We ran PET-OMat-S (machine-learned potential) on IrNiCu (I4mm) and found that its unit cell volume (6 atoms) is 75.18 Å³ and its volume per atom is 12.53 Å³.

When CoIr3Ti4 (Cmmm, no. 65) is calculated with r2SCAN meta-GGA, the unit cell volume (16 atoms) is 233.4 Å³.